| Compound | Space group | Theory | Remark | Result |
|---|---|---|---|---|
| cubic magnesium mercury telluride (Mg3HgTe4) | P-43m, cubic | HSE06 + spin-orbit coupling | - | intrinsic Seebeck coefficient at 900 K -612 μV/K |
| monoclinic Ag2CdSiTeSe3 | Cm, monoclinic | HSE06 + spin-orbit coupling | - | undoped Seebeck coefficient along the best-conducting direction at 900 K -211 μV/K; undoped Seebeck coefficient along the second-best conducting direction at 900 K -585 μV/K; undoped Seebeck coefficient along the third-best conducting direction at 900 K -610 μV/K |
| In4Te3 | Pnnm | r²SCAN + spin-orbit coupling | The undoped crystal's own electrons and holes change the coefficient by 10 μV/K or more up to 10¹⁸ per cm³ at 600 K and up to 10¹⁹ at 900 K, and the second set's often at heavier doping and lower temperature too. Those values, of which some even have their sign reversed, hang on the gap, and on giving electrons and holes the same relaxation time. r2SCAN usually makes a gap too narrow. HSE06 gives these bands a gap of 0.44 eV | Seebeck tensor component S_cc at room temperature without doping -244 μV/K; Seebeck tensor component S_cc at 600 K without doping -74 μV/K; Seebeck tensor component S_cc at 900 K without doping -24 μV/K |
| triclinic YPSe3S | P-1, triclinic | r²SCAN + spin-orbit coupling | - | undoped Seebeck coefficient along the best-conducting direction at 900 K -229 μV/K; undoped Seebeck coefficient along the second-best conducting direction at 900 K -798 μV/K; undoped Seebeck coefficient along the third-best conducting direction at 900 K 417 μV/K |